DFT results

Compound	Space group	Case	Functional	Remark	Result
Mg2Ir5GaB2	P4/mbm	neutral Ga vacancy, Ga-rich	r²SCAN	-	defect formation energy without geometry optimisation 3.30 eV; variation of the total magnetic moment 0.0 μB
Y2IrSn2	C2/m, #12	-	r²SCAN	-	elastic stiffness constant C46 4.4 GPa
Ba2Te3	P-1, #2	at 300 K	r²SCAN+rVV10	-	lattice thermal conductivity κL of an individual 100 nm crystallite along the a axis 0.96 W/(m·K); lattice thermal conductivity along the b axis within a single 100 nm grain 0.97 W/(m·K); lattice thermal conductivity κL of an individual 100 nm crystallite along the c axis 0.81 W/(m·K)
zinc blende GaP	F-43m, #216	H-Zn pair (H_i–Zn_Ga)	HSE	-	metastable transition level ε(2−/−) measured from the VBM 1.40 eV; metastable transition level ε(2−/−) measured down from the CBM 0.83 eV
Zr2N2Te	P-3m1, #164	-	HSE	-	magnetization M 0.00 Bohr magnetons per atom
calcite-type VBO3	-	-	GW (G₀W₀@r²SCAN)	-	absolute energy difference between the majority- and minority-spin VBMs 2.98 eV; energy separation between the spin-up and spin-down conduction band minima 1.33 eV; Z factor at the valence band edge 0.64; CBM quasiparticle weight Z 0.64
Sc3As	Pnma, #62	-	r²SCAN	-	resistivity × MFP, worst axis 95.3 ×10⁻¹⁶ Ω m²
CaLa2ScBi4	P2/m, #10	-	r²SCAN+rVV10	-	C_abs/V of a small sphere in water (400–700 nm) 13 μm²/μm³; C_abs/V of a small sphere in water (700–1350 nm) 8.2 μm²/μm³
C11H13CuN5O4	P-1, #2	-	r²SCAN+rVV10	-	effective mass of conduction electrons along a direction inclined 6° to the reciprocal lattice vector a* 28 m_e
Na5Zr2F13	C2/m	-	r²SCAN	-	highest infrared-active longitudinal optical mode frequency 599 cm-1
NaMg4As3	R-3m, #166	-	r²SCAN	-	energy above the convex hull 24 meV/atom; cohesive energy (E_coh) 2.84 eV/atom; mass density 3.09 g cm⁻³
(100)-oriented In2Ti5O11 surface	P-1, #2	-	r²SCAN+U+rVV10	-	surface ionization potential (IP) 5.55 eV
La3Ag3Ga6AlIn2	F222, #22	-	MACE-MPA-0 (machine-learned potential)	-	vt (polycrystal) 2.289 km s⁻¹; Debye characteristic temperature from elastic data 271.3 K
wurtzite GaN	P63mc, #186	Ge replacing Ga	HSE	-	net spin moment at charge +1 0 μB
V5Mo4Cr	P4/mmm, #123	-	r²SCAN	-	μ_0M_s 0.027 T; spin polarization of the density of states at the Fermi level -16 %
SrSe2	I4/mcm, #140	-	r²SCAN+rVV10	-	energy above the convex hull 6 meV/atom; cohesive energy (E_coh) 4.03 eV/atom; mass density 4.97 g cm⁻³
Sr4Rh2TiO9	P321, #150	-	r²SCAN	-	rate of change of the band gap with pressure 13.5 meV/GPa; calculated change in band gap per unit volumetric strain -1.56 eV; B 115 GPa
Sc4S3	Cmmm	-	r²SCAN	-	E_f -1.81 eV/atom
Rb4HClBr2	P2/m, #10	-	GGA-PBEsol	without LO-TO splitting	highest Γ-point phonon frequency 450 cm-1
Pd2PtTe4	C2/m	-	r²SCAN	-	reflectivity (450 nm) 58 %; reflectivity (550 nm) 65 %; reflectivity (633 nm) 69 %; reflectivity (650 nm) 70 %
CsErHgS3	Cmcm	-	r²SCAN+rVV10 shifted to the HSE06 gap	-	na(589 nm) 2.38; index of refraction along b at a wavelength of 589 nm 2.28; c-axis refractive index at 589 nm 2.52
RuPS	P21/c, #14	-	r²SCAN	-	phonon cut-off frequency ν_max 481 cm-1; arithmetic mean of the phonon frequencies 309 cm-1; Debye temperature θD from the average phonon frequency 593 K; maximum phonon gap 0 cm-1; vibrational zero-point energy 57.5 meV/atom; gravimetric heat capacity at constant volume (298 K) 0.376 J g⁻¹ K⁻¹
C5H4Br2OS2	C2/c, #15	at 3 GPa	GLLB-SC	-	direction-averaged hole mass mh (harmonic mean) 0.856 m_e
CoAgRu6	P2/m, #10	-	r²SCAN	-	magnetization M 0.26 Bohr magnetons per atom
Ga3B2P3Sb2	R3m, #160	-0.5% biaxial strain in the (0001) plane	GGA-PBEsol	-	lowest zone-center optical phonon frequency (negative if imaginary) 34.71 cm-1
orthorhombic CaZrO3	-	F replacing O, site 8d at 0.2 0.56 0.7	HSE	further charges may be stable	transition level ε(0/+) measured from the VBM 5.66 eV; transition level ε(0/+) measured down from the CBM 0.00 eV
Rb2Hg3Se4	Ibam	-	r²SCAN+rVV10	-	bulk modulus 26 GPa
GaCrSnO6	P42nm, #102	-	HSE	-	maximum magnitude of the atomic-sphere moment μ(Cr) 1.07 μB
TiWN2	Pc, #7	-	r²SCAN	-	calculated bandgap energy 0.21 eV
ordered Sr0.5Ca2.5Cd2	P4/mmm, #123	-	r²SCAN	-	C_abs/V of a small sphere in water (400–700 nm) 43 μm²/μm³; C_abs/V of a small sphere in water (700–1350 nm) 6.9 μm²/μm³
RaSrMgP2	Cmc21	-	r²SCAN+rVV10	-	volume per atom 28.7 Å³/atom
TlTmIn2Cl6	R-3, #148	-	r²SCAN+rVV10	-	hole eff. mass (ab plane) 3.1 m_e; hole effective mass along the c axis 6.6 m_e